Within SevenNet-l3i5 (machine-learned potential), rhombohedral ordered Sr0.25Ca0.75O (space group R-3m) is found to have a unit cell volume (hexagonal axes, 24 atoms) of 360.5 Å³.
MgGa6Al5Nb3O24 (space group Cm) was studied in r2SCAN, where its unit-cell volume equals 856.4 Å³ and its number of atoms in the cell equals 78.
tetragonal Mo1 P1 (space group I41md) was studied in PBE, where its conventional cell volume (8 atoms) equals 116.7 Å³ and its volume per atom equals 14.59 Å³.
V2Mn3CoGa2 (space group R3m) was studied in PBEsol, where its unit cell volume (hexagonal axes) equals 277.8 Å³ and its number of formula units Z equals 3.
Within r2SCAN, rhombohedral Mn1 O3 V1 (space group R3c) (remark: doubtful: two programs disagree under PBEsol) is found to have a unit cell volume (hexagonal axes) of 305.7 Å³ and a number of formula units Z of 6.
Ti3PtCo2 (space group P4/mmm) was studied in r2SCAN (remark: doubtful), where its unit-cell volume (Z = 1) equals 84.02 Å³.
Within r2SCAN, Mn2Ni3P (space group R-3m) is found to have a volume of the conventional unit cell (hexagonal axes, Z = 3) of 211.5 Å³.
In3GaP3Sb (space group Cm) was studied in PBEsol, where its volume of the unit cell (16 atoms) equals 416.3 Å³.
omega-Ti was studied in WC, where its volume of the conventional unit cell (3 atoms) equals 49.63 Å³.
Within PBE+D3(BJ), rhombohedral As1 F1 Mo1 (space group R3m) is found to have a cell volume (hexagonal axes, 9 atoms) of 143.6 Å³.
Within r2SCAN, tetragonal Ge6 Rh7 Y4 (space group I4/mmm) is found to have a unit cell volume of 605.9 Å³ and a number of atoms in the cell of 34.
monoclinic Pb8 S5 Se1 Te2 (space group P2/m) was studied in MACE-MPA-0 (machine-learned potential), where its unit cell volume equals 475.7 Å³ and its number of formula units Z equals 1.
orthorhombic La1 Rh1 (space group Pnma) was studied in PBEsol, where its unit cell volume (8 atoms) equals 181.0 Å³.
Within PBEsol, trigonal Cd1 Pb1 Sn1 Te3 (space group P3m1) is found to have a cell volume V of 182.6 Å³, a number of formula units Z of 1 and a volume per atom of 30.43 Å³.
rock-salt VC (space group Fm-3m) was studied in PET-MAD-S 1.6 (machine-learned potential), where its unit cell volume (8 atoms) equals 71.18 Å³.
rhombohedral La2 Ni1 O6 Zn1 (space group R-3) was studied in MACE-MPA-0 (machine-learned potential), where its unit cell volume (hexagonal axes) equals 359.0 Å³ and its number of formula units Z equals 3.
Within PET-OMat-S (machine-learned potential), CsRbK2Pt2Te4 (space group C2) is found to have a unit cell volume of 722.2 Å³ and a number of formula units Z of 2.
Within PET-OMat-S (machine-learned potential), β-SbO2 is found to have a unit-cell volume (24 atoms) of 322.7 Å³ and a volume per atom of 13.45 Å³.
monoclinic C3 Se2 Y6 (space group C2/m) was studied in rev-vdW-DF2, where its cell volume V equals 463.1 Å³ and its number of atoms in the cell equals 22.
Within PET-OMat-S (machine-learned potential), monoclinic ordered ZnS0.75Se0.25 (space group Pm) is found to have a cell volume (8 atoms) of 168.3 Å³.
Within PBEsol, orthorhombic Al3 N4 Sc1 (space group Amm2) is found to have a cell volume V of 182.6 Å³ and a number of formula units Z of 2.
Within r2SCAN+rVV10, tetragonal Ta3 Tc1 Ti1 (space group I4mm) is found to have a cell volume (10 atoms) of 167.8 Å³ and a volume per atom of 16.78 Å³.
Within PET-OMat-S (machine-learned potential), MoMnAs (space group F-43m) is found to have a volume of the unit cell of 180.6 Å³ and a number of formula units Z of 4.
Within PBE0, BeAl2O4 (space group P-3m1) is found to have a unit cell volume of 114.1 Å³ and a number of formula units Z of 2.
tetragonal Pt8 Rh1 (space group I4/mmm) was studied in HISS, where its conventional cell volume (18 atoms) equals 266.8 Å³ and its volume per atom equals 14.82 Å³.
tetragonal B1 Ga1 Ni5 (space group P4/mmm) was studied in r2SCAN, where its conventional cell volume (7 atoms) equals 72.31 Å³.
Within PBEsol, tetragonal Ba1 Pt2 Zn2 (space group I4/mmm) is found to have a unit cell volume of 203.3 Å³ and a number of formula units Z of 2.
Within r2SCAN, rhombohedral ordered ZrPtGe0.5Sn0.5 (space group R3m) is found to have a unit-cell volume (hexagonal axes) of 371.2 Å³ and a number of atoms in the cell of 18.
Within PET-OMat-S (machine-learned potential), CuPt-ordered GaAs0.5Sb0.5 is found to have a cell volume V (hexagonal axes, 12 atoms) of 323.0 Å³ and a volume per atom of 26.91 Å³.
Within r2SCAN, monoclinic Ge1 O6 Se2 (space group P21/c) is found to have a unit cell volume of 254.9 Å³, a number of atoms in the cell of 18 and a volume per atom of 14.16 Å³.
Within r2SCAN+rVV10, LiZr3Te6 (space group R-3) is found to have a volume of the conventional unit cell (hexagonal axes, Z = 3) of 862.2 Å³ and a volume per atom of 28.74 Å³.
Within optB88-vdW, monoclinic As2 Ga2 O1 Rb2 (space group C2/m) is found to have a unit cell volume of 349.9 Å³, a number of atoms in the cell of 14 and a volume per atom of 24.99 Å³.